With SevenNet-0+D3(BJ) (machine-learned potential), we obtain for AuKF6 (R-3) a unit-cell volume (hexagonal axes) of 375.2 Å³, a number of atoms in the cell of 24 and a volume per atom of 15.64 Å³. Calculations on TiMgLa2O6 (P21/c) with r²SCAN yield a unit-cell volume of 243.8 Å³ and a number of atoms in the cell of 20. Calculations on Sc2Co3Ga (R-3m) with optPBE-vdW yield a unit-cell volume (hexagonal axes) of 256.2 Å³ and a number of atoms in the cell of 18. Calculations on TiZrSi2 (Pmc21) with PET-OMat-S (machine-learned potential) yield a unit-cell volume of 131.6 Å³ and a number of atoms in the cell of 8.